DFT results

| Formula | Space group | Functional | Remark | Result |
|---|---|---|---|---|
| CuKRbAs | P2$_1$/m, No. 11 | GGA-PBEsol | - | cell volume V (Z = 2) 228.4 Å³; volume per atom 28.55 Å³ |
| ZnMg$_5$Ba$_3$Sb$_6$ | P31m, No. 157 | PET-OMat-S (machine-learned potential) | - | unit cell volume (15 atoms) 489.4 Å³ |
| A15 NiV$_3$ | - | DFT-LDA | - | volume of the conventional unit cell (8 atoms) 95.25 Å³ |
| Ru$_2$RhTa | P4/mmm, No. 123 | DFT-LDA | - | cell volume 56.22 Å³; number of atoms in the cell 4; volume per atom 14.05 Å³ |
| SrNaAs | Pnma, No. 62 | r2SCAN+rVV10 | - | unit cell volume (Z = 4) 321.4 Å³ |
| Mo4S5Se3 | Cm | GFN1-xTB (tight binding) | doubtful: it relaxed to a cell whose proportions differ from the given one's by over 8% | unit cell volume 448.0 Å³; number of formula units Z 2; volume per atom 18.67 Å³ |
| Al$_5$CuNi$_6$ | Immm, No. 71 | r²SCAN | - | cell volume V (24 atoms) 277.9 Å³ |
| Sc$_2$NH$_2$F$_5$ | C2, No. 5 | r²SCAN | - | unit cell volume (Z = 2) 246.0 Å³ |